At the PBE+U level, tetragonal PbTiO3 (space group P4mm) (remark: doubtful: it relaxed to a cell whose proportions differ from the given one's by over 8%) shows a unit cell volume (5 atoms) of 71.03 Å³.

According to HSEsol, monoclinic SnBaS2 (space group P2_1/c) has a conventional cell volume of 452.0 Å³ and a number of atoms in the cell of 16.

At the MACE-MPA-0 (machine-learned potential) level, monoclinic AlGa2InO6 (space group C2/c) shows a volume of the unit cell of 456.3 Å³ and a number of formula units Z of 4.

At the r²SCAN+rVV10 level, cubic strontium hydride fluoride (SrHF) (space group F-43m) shows a cell volume V (12 atoms) of 193.7 Å³.

According to LDA, rock-salt MgSe (space group Fm-3m) has a cell volume V of 159.9 Å³ and a number of atoms in the cell of 8.

At the HSE06 level, tetragonal GaZnAgS3 (space group I-42d) shows a unit cell volume (Z = 8) of 1013 Å³ and a volume per atom of 21.10 Å³.

At the r2SCAN level, tetragonal Au2BaGe (space group I-4m2) shows a unit-cell volume of 214.5 Å³ and a number of formula units Z of 2.

According to r²SCAN+rVV10, tetragonal RuO7N2 (space group P-42_1m) has a unit cell volume of 245.2 Å³, a number of formula units Z of 2 and a volume per atom of 12.26 Å³.

At the PBEsol level, Ti3Fe5 (space group Im-3m) shows a unit cell volume (16 atoms) of 190.5 Å³.

At the r²SCAN+rVV10 level, BiTiNbO6 (space group P1) shows a unit cell volume (18 atoms) of 239.0 Å³.

At the PET-OMat-S (machine-learned potential) level, YWO4 (space group I41/a) shows a unit cell volume (Z = 4) of 304.5 Å³.

According to r²SCAN+SOC, rhombohedral Ga5P4As (space group R3m) has a unit-cell volume (hexagonal axes) of 621.8 Å³ and a number of formula units Z of 3.